According to r2SCAN+SOC, Ga2GdSb (P4/mmm, no. 123) (remark: another spin order may be lower) has a total spin moment per formula unit of 7.01 μB. At the r2SCAN+D4 level, HfP2O6F2 (P-3m1, no. 164) shows a total spin moment per formula unit of 0.00 μB. At the r2SCAN+rVV10 level, CuScTi2S6 (R-3) shows a magnetic moment of 0.00 μB per formula unit. At the r2SCAN level, GaCo8 (I4/mmm, no. 139) shows a total magnetic moment per formula unit of 13.98 μ_B.